Calculated properties

Al1 Gd1 Te2 [#1] by HSE06 hybrid DFT => magnetic moment 1.75 μB per atom
InWN3 [C2/m] by r2SCAN meta-GGA => magnetic moment 0.00 μB per atom
Cu1 Li4 O6 W1 [#5] by r2SCAN+U => magnetic moment 0.08 μB per atom
Cu1 Ni1 Y1 [#51] by r2SCAN meta-GGA => magnetic moment 0.00 μB per atom